Simulation summary

* tetragonal CaP$_{2}$Rh$_{2}$ (space group I4/mmm): r2SCAN T$_{c}$ (μ* = 0.10) 4.9 K, T$_{c}$ (μ* = 0.16) 1.9 K
* RhPtSb2 (space group P-3m1): r2SCAN T$_{c}$ (μ* = 0.10) 3.6 K, T$_{c}$ (μ* = 0.16) 1.9 K
* rhombohedral Mo$_{2}$Nb$_{3}$Ta$_{2}$ (space group R$\bar{3}$m): PBEsol + spin-orbit coupling T$_{c}$ (μ* = 0.10) 4.0 K, T$_{c}$ (μ* = 0.16) 1.6 K
* hexagonal CaLiSn (space group P$\bar{6}$m2): r2SCAN T$_{c}$ (μ* = 0.10) 0.00 K, T$_{c}$ (μ* = 0.16) 0.00 K
* monoclinic AgAl$_{3}$Sr$_{2}$ (space group Cm): r2SCAN T$_{c}$ (μ* = 0.10) 2.2 K, T$_{c}$ (μ* = 0.16) 0.76 K
* W2N (space group P63/mmc): PBEsol + spin-orbit coupling T$_{c}$ (μ* = 0.10) 2.4 K, T$_{c}$ (μ* = 0.16) 0.67 K